Hf1 Si2 Ta1 in P4/mmm, No. 123 | PET-OMat-S (machine-learned potential) | unit cell volume 65.45 Å³ | number of atoms in the cell 4
Cs1 F5 Hf1 in P4/mmm, No. 123 | r2SCAN | unit cell volume 151.5 Å³ | number of formula units Z 1
lonsdaleite (C) | PBE | volume of the conventional unit cell 22.84 Å³ | number of atoms in the cell 4
Bi4 O18 Sr2 Ti5 in P1, No. 1 | r2SCAN | cell volume (58 atoms) 736.6 Å³
Ge1 Lu1 Mo1 in I4/mmm, No. 139 | r2SCAN | cell volume (12 atoms) 225.1 Å³
C1 N1 Zr3 in R3c, No. 161 | PET-OMat-S (machine-learned potential) | unit-cell volume (hexagonal axes) 449.4 Å³ | number of formula units Z 6 | volume per atom 14.98 Å³
C1 N1 Nb1 Ta1 in Pmm2, No. 25 | PBE | unit-cell volume 44.97 Å³ | number of atoms in the cell 4 | volume per atom 11.24 Å³
Pd1 Pt2 Ta1 in Pmmn, No. 59 | SevenNet-l3i5 (machine-learned potential) | cell volume V (8 atoms) 126.9 Å³
Ba1 Ga2 La1 Zn2 in P-3m1, No. 164 | HSE03 | unit-cell volume 157.3 Å³ | number of formula units Z 1
Cd1 S1 in P63mc, No. 186 | rev-vdW-DF2 | volume of the unit cell 314.0 Å³ | number of formula units Z 6
Mg6Pd5Sn in Immm | r2SCAN | cell volume (24 atoms) 401.0 Å³ | volume per atom 16.71 Å³
Ag2 Ca1 Cl2 H2 in P4/mmm, No. 123 | PBE+D4 | unit cell volume 144.8 Å³ | number of formula units Z 1
Ge1 N4 Si2 in Pm, No. 6 | PET-OMat-S (machine-learned potential) | cell volume V 157.9 Å³ | number of formula units Z 2
(H3O)Cr(H5O2)F5·2H2O in Pc, No. 7 | r2SCAN+U+rVV10 | unit cell volume (46 atoms) 384.1 Å³
Sb3AsS6 in Pmc21 | r2SCAN+rVV10 | cell volume V 480.2 Å³ | number of atoms in the cell 20
K8 Sb2 Se1 in P3m1, No. 156 | r2SCAN | cell volume (Z = 1) 425.0 Å³
Y2MgPdO5 in P21/m | r2SCAN | cell volume (Z = 2) 223.0 Å³
SrAgCrTe3 in P21/m | r2SCAN+rVV10 | conventional cell volume 326.7 Å³ | number of atoms in the cell 12
GaB2NAs2 in P3m1 | HSE06 | unit-cell volume (6 atoms) 78.14 Å³
Ge6 Ni1 Tm2 in Cmce, No. 64 | r2SCAN | unit-cell volume (72 atoms) 1321 Å³
Si2 Ti1 W1 in P-6m2, No. 187 | PET-OMAD-S (machine-learned potential) | conventional cell volume (Z = 1) 58.45 Å³ | volume per atom 14.61 Å³
Al1 As2 Ga2 Sb1 in Cm, No. 8 | vdW-DF-cx | unit cell volume 305.7 Å³ | number of formula units Z 2
B4 N3 Sb1 in P-43m, No. 215 | PET-OMat-S (machine-learned potential) | unit cell volume (Z = 1) 70.18 Å³
Nb3C in Pmmn | r2SCAN | conventional cell volume 122.3 Å³ | number of formula units Z 2
BAl3Sb2As2 in Cmm2 | PBEsol | cell volume V 371.2 Å³ | number of formula units Z 2
RbHg in P-1 | PET-MAD-S 1.6 (machine-learned potential) | volume of the unit cell 333.5 Å³ | number of formula units Z 4 | volume per atom 41.69 Å³
C3 Ta3 W2 Zr1 in P3m1, No. 156 | optB86b-vdW | cell volume V (Z = 1) 123.9 Å³
Ba1 Bi2 Co2 O1 in P4/mmm, No. 123 | PBEsol | unit cell volume 128.9 Å³ | number of formula units Z 1
Pb2Sn3HgSe6 in Cm | vdW-DF2 | conventional cell volume 782.4 Å³ | number of formula units Z 2 | volume per atom 32.60 Å³
Hf4 N5 Ta1 in R-3m, No. 166 | r2SCAN | volume of the conventional unit cell (hexagonal axes) 340.8 Å³ | number of atoms in the cell 30
LiMgGa2Ge2 in P3m1 | PBEsol | cell volume (6 atoms) 109.1 Å³
Ca1 Si1 Sr1 in F-43m, No. 216 | HSE06 | cell volume (12 atoms) 406.3 Å³